First-principles data

Calculations on vanadium substituting for zinc in ordered ZnGeAs1.5P0.5 [C2] with HSE06 yield a trap level Et − Ev (+/0) of 0.62 eV and a trap depth Ec − Et (+/0) of 0.73 eV.
Calculations on a native rhodium interstitial in RhSF [P3m1] with r2SCAN+rVV10 with HSE06 band edges yield a trap level Et − Ev (0/−) of 1.47 eV and a trap depth Ec − Et (0/−) of 0.58 eV.
Calculations on a missing tellurium atom in ordered CdTe0.75Se0.25 [P-43m] with r2SCAN+rVV10 with HSE06 band edges (remark: further charges may be stable) yield a trap level Et − Ev (2+/0) of 0.83 eV and a trap depth Ec − Et (2+/0) of 0.61 eV.
With HSE06, we obtain for magnesium substituting for indium in In2AlSb3 [I-4m2] a trap level Et − Ev (0/−) of 0.02 eV and a trap depth Ec − Et (0/−) of 0.91 eV.
With HSE06, we obtain for the complex formed by zinc substituting for indium and fluorine substituting for oxygen in bixbyite In2O3 a trap level Et − Ev (+/0) of 0.50 eV and a trap depth Ec − Et (+/0) of 2.10 eV.
Calculations on the complex formed by yttrium substituting for hafnium and tantalum substituting for hafnium in ferroelectric orthorhombic HfO2 with HSE06 (remark: some electrons of Ta_Hf–Y_Hf(-3) may be the host's own; some electrons of Ta_Hf–Y_Hf(-4) may be the host's own) yield a trap level Et − Ev (3−/4−) of 5.50 eV and a trap depth Ec − Et (3−/4−) of 0.58 eV.
With r2SCAN with HSE06 band edges, we obtain for fluorine substituting for oxygen in Ca2ZrO4 [Pbam] (Wyckoff position 4h (0.14, 0.81, 0.5)) (remark: further charges may be stable) a trap level Et − Ev (+/0) of 4.83 eV and a trap depth Ec − Et (+/0) of 0.63 eV.
Calculations on hydrogen in an interstitial position in hexagonal diamond Si [P6_3/mmc] with HSE06 yield a trap level Et − Ev (+/−) of 0.49 eV and a trap depth Ec − Et (+/−) of 0.49 eV.
Calculations on the complex formed by a missing nitrogen atom and oxygen substituting for nitrogen in wurtzite GaN with r2SCAN yield a trap level Et − Ev (4+/2+) of -0.55 eV, a trap level Et − Ev (2+/+) of 1.82 eV and a trap level Et − Ev (+/0) of 1.97 eV.
With r2SCAN with HSE06 band edges, we obtain for a missing nitrogen atom in β-Ge3N4 (Wyckoff position 6h (0.33, 0.3, 0.25)) a trap level Et − Ev (+/0) of 2.33 eV, a trap depth Ec − Et (+/0) of 1.37 eV, a trap level Et − Ev (0/−) of 2.38 eV, a trap depth Ec − Et (0/−) of 1.32 eV, a trap level Et − Ev (−/2−) of 3.53 eV and a trap depth Ec − Et (−/2−) of 0.17 eV.
Calculations on Al on Y's site next to N on O's site in cubic Y2O3 [Ia-3] with HSE06 yield a trap level Et − Ev (4+/3+) of 1.21 eV, a trap depth Ec − Et (4+/3+) of 4.45 eV, a trap level Et − Ev (3+/2+) of 1.86 eV, a trap depth Ec − Et (3+/2+) of 3.80 eV, a trap level Et − Ev (2+/0) of 2.30 eV and a trap depth Ec − Et (2+/0) of 3.36 eV.
Calculations on a missing cadmium atom in β-NaFeO2-type CdGeN2 with HSE06 yield a trap level Et − Ev (−/2−) of 1.36 eV and a trap depth Ec − Et (−/2−) of 0.91 eV.
With r2SCAN with HSE06 band edges, we obtain for Si on N's site in 4H-AlN [P63mc] (site 2a at 0 0 0.31) (remark: further charges may be stable) a trap level Et − Ev (3+/2+) of 1.35 eV, a trap depth Ec − Et (3+/2+) of 3.96 eV, a trap level Et − Ev (2+/+) of 2.04 eV, a trap depth Ec − Et (2+/+) of 3.26 eV, a trap level Et − Ev (+/0) of 2.04 eV and a trap depth Ec − Et (+/0) of 3.26 eV.
With DD-RSH-CAM, we obtain for a native rubidium interstitial in RbDyS2 [R-3m] (remark: 4f levels left out) a trap level Et − Ev (+/0) of 3.89 eV and a trap depth Ec − Et (+/0) of 0.06 eV.
Calculations on aluminum substituting for silicon in NaLi3SiO4 [I4_1/a] with HSE06 (remark: further charges may be stable) yield a trap level Et − Ev (0/−) of 1.35 eV and a trap depth Ec − Et (0/−) of 5.12 eV.
Calculations on a missing silicon atom in ordered Ge0.3125Si0.6875 [Cm] (on the 2a site, fractional coordinates 1.0, 0, 0.5) with DD-RSH-CAM yield a trap level Et − Ev (0/−) of 0.58 eV, a trap depth Ec − Et (0/−) of 0.39 eV, a trap level Et − Ev (−/2−) of 0.90 eV and a trap depth Ec − Et (−/2−) of 0.08 eV.